Calculated properties

Sr₃TiAl₂O₉ (P-3m1) / DFT (r2SCAN) / unit cell volume (15 atoms) 169.4 Å³